Simulation summary

compound, space group, case, functional, result
HfTa5Mo6, Immm, -, r²SCAN, incompressibility 225 GPa
nickel gold oxide (Ni3AuO), Pm-3m, "iron incorporated on the gold sublattice, 1 in 7", r²SCAN, substitution energy E_sub 0.20 eV